Task: estimate the DFT (r2SCAN) result for TaNbCN (space group P4/mmm, tetragonal).
Answer: conventional cell volume (Z = 1) 43.77 Å³

Q: What does SevenNet-l3i5 (machine-learned potential) give for the zinc indium gallium germanide Zn4In4Ga3Ge (space group P1, triclinic)?
A: The cell volume (12 atoms) is 249.0 Å³.